Computed values

| Formula | Symmetry | System | Theory | Remark | Ag–host binding energy for a single guest atom [eV] |
|---|---|---|---|---|---|
| Mg3HgSe4 | P-43m | interstitial Ag | r2SCAN+rVV10 | may include the filling of a band | -1.80 |